Calculated properties

Within r²SCAN+rVV10, Nb₂Ba₃O₇ (space group Cmmm) is found to have a Ba 5p electron count per atom (filled states) of 5.9, an occupied Ba 5p band center relative to the Fermi level of -14.43 eV, a Nb 4d electron count per atom (filled states) of 2.9, an occupied Nb 4d band center relative to the Fermi level of -5.20 eV, an O 2p electron count per atom (filled states) of 5.0 and an occupied O 2p band center relative to the Fermi level of -5.56 eV.